Computed values

| formula | functional | remark | separation work [J m⁻²] |
|---|---|---|---|
| TaN(10$\bar{1}$0) [P$\bar{6}$2m] on CaAl$_4$O$_7$(100) | r2SCAN+rVV10 | this method failed a lab check: work of separation | 1.74 |